DFT results

| Formula | Space group | Case | Theory | Remark | Result |
|---|---|---|---|---|---|
| Pnma Sr₂Si(010) grown on P-1 In₄Sn₃O₁₂(001) | - | - | r2SCAN+rVV10 | - | ideal work of separation (W_sep) 2.77 J m-2; minimum distance across the interface d_min 1.68 Å |
| Sr-Pd-In compound SrPd₂In | Pnma, No. 62 | (1 0 2) surface | DFT-r2SCAN | - | surface energy per unit area 0.9 J m-2 |
| SrAgSn | Imm2 | - | DFT-r2SCAN | - | ε_1 at 633 nm 9.3; imaginary part of the dielectric function at 633 nm 23 |
| LaAl₁₂O₁₉ (lanthanum aluminum oxide) | P6₃mc, No. 186 | - | DFT-r2SCAN | has imaginary modes; may be too low, without LO-TO splitting | largest phonon frequency in the Brillouin zone 859 1/cm |